Q: What does SevenNet-l3i5 (machine-learned potential) give for NiHfO3 (nickel hafnium oxide) (R3c, No. 161)?
A: The unit cell volume (hexagonal axes) is 342.9 Å³, the number of formula units Z is 6 and the volume per atom is 11.43 Å³.

Task: estimate the rev-vdW-DF2 result for WSSe (P-3m1).
Answer: unit cell volume (Z = 2) 117.1 Å³

Task: estimate the vdW-DF3-opt2 result for Cu2ZnSiS4 (Pmn21, No. 31).
Answer: unit cell volume (16 atoms) 288.3 Å³

Q: What does PBEsol give for Ba3LaO4 (C2/m)?
A: The conventional cell volume is 309.2 Å³ and the number of atoms in the cell is 16.

Task: estimate the PBE result for ordered Si0.5Ge0.5 (Pmma, No. 51).
Answer: conventional cell volume 87.90 Å³ and number of atoms in the cell 4

Task: estimate the r²SCAN+rVV10 result for ZrW2S5Se (Cm, No. 8).
Answer: unit cell volume (Z = 2) 364.8 Å³

Task: estimate the r²SCAN+U result for Fe3V3O10 (iron vanadium oxide) (P-1, No. 2).
Answer: conventional cell volume (Z = 1) 161.9 Å³ and volume per atom 10.12 Å³

Q: What does PBE give for ZrSeS (P3m1)?
A: The conventional cell volume (Z = 1) is 83.37 Å³ and the volume per atom is 27.79 Å³.

Q: What does EAM (force field) give for intermetallic TaPtNiCu (I-4m2, No. 119)?
A: The unit-cell volume (Z = 2) is 106.2 Å³.

Q: What does PBEsol give for Na2SbNbO6 (P4/mmm, No. 123)?
A: The unit-cell volume (Z = 1) is 121.9 Å³.

Q: What does revTPSS give for intermetallic AuLiZn2 (Fm-3m, No. 225)?
A: The unit cell volume is 223.2 Å³, the number of formula units Z is 4 and the volume per atom is 13.95 Å³.

Task: estimate the TM result for Mg4Hg2STe5 (P3m1).
Answer: unit cell volume 301.4 Å³, number of formula units Z 1 and volume per atom 25.12 Å³